Calculated properties

Al(H2PO2)3 in C2/c was studied in r2SCAN meta-GGA, where its me* (DOS) equals 0.96 mₑ, its 300 K effective density of conduction-band states NC equals 2.4e+19 cm⁻³, its energy offset of the second conduction band from the first equals 0.43 eV, its hole effective mass mp* equals 8.6 mₑ, its hole density-of-states effective mass equals 9.7 mₑ and its effective density of states in the valence band at room temperature equals 7.6e+20 cm⁻³.

Within r2SCAN meta-GGA, Eu2AgSi3 in Fddd, no. 70 is found to have a shear elastic modulus of 49.3 GPa, a modulus of elasticity of 119 GPa, a Poisson's ratio ν of 0.20, a volumetric mass density of 6.17 g/cm3, an incompressibility K of 62.9 GPa and a universal elastic anisotropy index of 0.43.

Within HSE06 hybrid DFT, ZnGaOF3 in Pmn21 is found to have a calculated bandgap energy of 4.50 eV.

Ti2NbRh3 in P4/mmm, no. 123 was studied in r2SCAN meta-GGA, where its principal component of the electric field gradient at the titanium site equals 0.47 ×10²¹ V/m², its EFG asymmetry parameter η at the Ti site equals 0.00, its magnitude of the Ti quadrupole coupling constant equals 2.83 MHz, its highest NQR transition frequency for Ti equals 0.606 MHz, its principal component of the electric field gradient at the niobium site equals -2.04 ×10²¹ V/m² and its EFG asymmetry parameter η at the Nb site equals 0.00.